Crystal; Symmetry; Method; Wire-grid extinction ratio at 193 nm [dB]; Wire-grid transmittance at 193 nm [%]
S2 Sb3 Te1; P-3m1; Meep, on r²SCAN+D4; 7.9; 22